First-principles data

- B20 CoSi in P213, -1.2% uniaxial strain along [110]: PBEsol+DMFT coefficient of the T-linear term in the electronic heat capacity 0.960 mJ/(mol K²); vs experiment: unstrained CoSi (B20, P213): Sommerfeld coefficient = 1.1 mJ/(mol K²)
- L10 PtCo in No. 123, -0.5% [001] uniaxial strain: PBEsol+DMFT coefficient of the T-linear term in the electronic heat capacity 36.26 mJ/(mol K²)
- Ta6MoCo5 in Immm: PBEsol+DMFT (remark: not the ground state) coefficient of the T-linear term in the electronic heat capacity 94.85 mJ/(mol K²)
- Ta3Mo in P4/nmm: PBEsol+DMFT coefficient of the T-linear term in the electronic heat capacity 11.420 mJ/(mol K²)
- trigonal Co7Ti5 in No. 164: PBEsol+DMFT coefficient of the T-linear term in the electronic heat capacity 61.43 mJ/(mol K²)
- cubic NiPt7 in No. 225: PBEsol+DMFT coefficient of the T-linear term in the electronic heat capacity 31.784 mJ/(mol K²)
- monoclinic Co7Fe2Zr2Hf in No. 5: PBEsol+DMFT coefficient of the T-linear term in the electronic heat capacity 113.78 mJ/(mol K²)
- orthorhombic NbTa2VC4 in No. 47: PBEsol+DMFT coefficient of the T-linear term in the electronic heat capacity 8.696 mJ/(mol K²)
- hexagonal In3Pt2RhMg3 in No. 189: PBEsol+DMFT coefficient of the T-linear term in the electronic heat capacity 11.376 mJ/(mol K²)
- tetragonal Nb3S2 in No. 139: PBEsol+DMFT coefficient of the T-linear term in the electronic heat capacity 4.730 mJ/(mol K²)
- orthorhombic FeTi4Zr2As2 in No. 38: PBEsol+DMFT coefficient of the T-linear term in the electronic heat capacity 27.927 mJ/(mol K²)
- Fe7Cr6 in R-3m, +2% biaxial strain in the (0001) plane: PBEsol+DMFT coefficient of the T-linear term in the electronic heat capacity 81.87 mJ/(mol K²)
- monoclinic Nb4CN in No. 12: PBEsol+DMFT coefficient of the T-linear term in the electronic heat capacity 7.146 mJ/(mol K²)
- tetragonal GaNi7As2 in No. 139, under biaxial strain of -1% in the (001) plane: PBEsol+DMFT coefficient of the T-linear term in the electronic heat capacity 11.14 mJ/(mol K²)
- cubic PtNiHf6 in No. 200: PBEsol+DMFT coefficient of the T-linear term in the electronic heat capacity 28.120 mJ/(mol K²)
- Nb3W3Ge2Si in P-62m: PBEsol+DMFT coefficient of the T-linear term in the electronic heat capacity 7.569 mJ/(mol K²)
- monoclinic Co6Ti2Sc3Lu in No. 8: PBEsol+DMFT coefficient of the T-linear term in the electronic heat capacity 39.53 mJ/(mol K²)
- trigonal Ni2H(10-10) surface in No. 164, 10.9 Å thick film: PBEsol+DMFT coefficient of the T-linear term in the electronic heat capacity 28.110 mJ/(mol K²)
- monoclinic Ni4Co in No. 12: PBEsol+DMFT coefficient of the T-linear term in the electronic heat capacity 106.80 mJ/(mol K²)
- LaTiPt2Zn in I-4m2: PBEsol+DMFT coefficient of the T-linear term in the electronic heat capacity 16.780 mJ/(mol K²)
- orthorhombic FeAl (iron monoaluminide) in No. 74: PBEsol+DMFT coefficient of the T-linear term in the electronic heat capacity 24.12 mJ/(mol K²)
- orthorhombic Co2Mo(001) surface in No. 63, 4.1 Å thick film: PBEsol+DMFT coefficient of the T-linear term in the electronic heat capacity 14.013 mJ/(mol K²)
- monoclinic Al2PdCuZr2 in No. 12: PBEsol+DMFT coefficient of the T-linear term in the electronic heat capacity 18.048 mJ/(mol K²)
- tetragonal VTiGe(001) surface in No. 129, 21.0 Å thick film: PBEsol+DMFT coefficient of the T-linear term in the electronic heat capacity 14.280 mJ/(mol K²)